Task: estimate the Meep, on r2SCAN with the gap of HSE06 result for barium bismuth niobate (BaBi₂Nb₂O₉) (Fmm2, #42).
Answer: wire-grid extinction ratio at 248 nm 6.2 dB and wire-grid transmittance at 248 nm 76 %

Q: What does Meep, on r2SCAN with the gap of HSE06 give for ordered Cs₂MgCd₀.₅Zn₁.₅Te₄ (C2, #5)?
A: The wire-grid extinction ratio at 248 nm is 55.6 dB and the wire-grid transmittance at 248 nm is 41 %.